MnCl$_3$ (space group R$\bar{3}$) was studied in r²SCAN+U+rVV10, where its unit cell volume (hexagonal axes) equals 516.0 Å³ and its number of formula units Z equals 6.

Ra$_2$SI$_2$ (space group P$\bar{3}$m1) was studied in r2SCAN, where its unit cell volume equals 238.8 Å³ and its number of formula units Z equals 1.

Within r2SCAN, V$_2$RuIr (space group Amm2) is found to have a unit cell volume (Z = 4) of 217.3 Å³.

MoIr$_8$ (space group I4/mmm) was studied in r2SCAN, where its unit cell volume equals 257.5 Å³, its number of formula units Z equals 2 and its volume per atom equals 14.31 Å³.

SrLaAg$_2$P$_2$ (space group P$\bar{3}$m1) was studied in optPBE-vdW, where its unit cell volume (Z = 1) equals 140.5 Å³ and its volume per atom equals 23.42 Å³.

Within PBEsol, Sc$_2$TiLaO$_6$ (space group R3) is found to have a unit cell volume (hexagonal axes, Z = 3) of 369.1 Å³.

Within r2SCAN, Rb$_2$K$_2$Na$_4$SeS$_3$ (space group I4mm) is found to have a unit cell volume of 664.4 Å³ and a number of atoms in the cell of 24.

SrFe$_2$PAs (space group I4mm) was studied in PBEsol, where its unit cell volume equals 166.2 Å³ and its number of formula units Z equals 2.

HfPtTe4 (space group P2/m) was studied in rev-vdW-DF2, where its unit cell volume equals 176.9 Å³ and its number of atoms in the cell equals 6.

Within PET-MAD-S 1.6 (machine-learned potential), Ga$_2$O$_3$ (space group P6$_3$/mmc) is found to have a unit cell volume (10 atoms) of 102.0 Å³ and a volume per atom of 10.20 Å³.

CaMgBi (space group I4/mmm) was studied in r2SCAN, where its unit cell volume (Z = 4) equals 338.5 Å³.

Zr$_2$Ru$_3$SbAs (space group R3m) was studied in revTPSS, where its unit cell volume (hexagonal axes) equals 364.4 Å³ and its number of atoms in the cell equals 21.

Ba$_2$Al$_7$Si (space group P$\bar{4}$m2) was studied in r2SCAN, where its unit cell volume equals 233.2 Å³, its number of formula units Z equals 1 and its volume per atom equals 23.32 Å³.

Ca3Fe2Si3O12 (space group Ia-3d) was studied in vdW-DF2, where its unit cell volume equals 1870 Å³ and its number of atoms in the cell equals 160.

Within rVV10, Y2Ge2Te5 (space group P-3m1) is found to have a unit cell volume (Z = 1) of 289.7 Å³.

Within PET-OMat-S (machine-learned potential), CoMnVS4 (space group Cm) is found to have a unit cell volume (Z = 2) of 198.5 Å³.